Computed values

Bi3Ga7As2Sb2 [R3m] / PET-MAD-S 1.6 (machine-learned potential) / unit cell volume (hexagonal axes): 1196 Å³ / number of formula units Z: 3 / volume per atom: 28.48 Å³
Cu3Ag2Cl8 [C2/m] / r2SCAN+U / unit cell volume: 582.9 Å³ / number of formula units Z: 2
Ga5As4Sb [I-4m2] / AM05 / unit cell volume: 478.2 Å³ / number of formula units Z: 2
BiInSb4Te9 [Cm] / PET-MAD-S 1.6+D3(BJ) (machine-learned potential) / unit cell volume (30 atoms): 984.3 Å³
ZnPt2Au [I-4m2] / MACE-MPA-0 (machine-learned potential) / unit cell volume (8 atoms): 126.4 Å³ / volume per atom: 15.80 Å³
GeAs4Se4 [P-3m1] / r2SCAN+rVV10 / unit cell volume: 204.0 Å³ / number of atoms in the cell: 9
SnMoGe2 [Pmc21] / DFT (PBEsol) / unit cell volume: 160.5 Å³ / number of atoms in the cell: 8
PbYCuTe2Se [Cmcm] / DFT (r2SCAN) / unit cell volume (24 atoms): 653.8 Å³ / volume per atom: 27.24 Å³
Al3As2Se [P-3m1] / vdW-DF-cx / unit cell volume (6 atoms): 114.7 Å³
D023 ZrAl3 [I4/mmm] / DFT (r2SCAN) / unit cell volume (Z = 4): 275.2 Å³
Sn4Cu2Ag [C2/m] / DFT (PBEsol) / unit cell volume: 288.2 Å³ / number of atoms in the cell: 14 / volume per atom: 20.59 Å³
Mn2CaO4 [Fddd] / r2SCAN+U / unit cell volume (Z = 8): 661.4 Å³ / volume per atom: 11.81 Å³
Al2Zn2Ca [P4/nmm] / DFT (r2SCAN) / unit cell volume (Z = 2): 192.1 Å³
AlRuO3 [R-3] / SevenNet-0 (machine-learned potential) / unit cell volume (hexagonal axes): 293.2 Å³ / number of atoms in the cell: 30
sodium yttrium orthosilicate (NaYSiO4) [Pnma] / DFT (r2SCAN) / unit cell volume: 366.2 Å³ / number of atoms in the cell: 28
fcc cobalt / EAM (force field) / unit cell volume: 45.28 Å³ / number of atoms in the cell: 4 / volume per atom: 11.32 Å³